TiFe4In (F-43m) / MS-B86bl (remark: doubtful) / conventional cell volume: 321.8 Å³ / number of atoms in the cell: 24